With r2SCAN, we obtain for Ir1 La2 Li1 O6 in P2_1/c a distance to the next valence band of its spin of 0.00 eV.
Calculations on Bi1 Fe1 O4 in I4_1md with r²SCAN+U yield a distance to the next valence band of its spin of 0.03 eV.